Calculated properties

ZrNiIrGa in I-4m2 by DFT-r2SCAN => elastic constant (C11) 202 GPa, elastic constant (C12) 188 GPa, elastic constant (C13) 174 GPa, elastic constant (C33) 259 GPa, elastic constant (C44) 73.1 GPa, elastic constant (C66) 118 GPa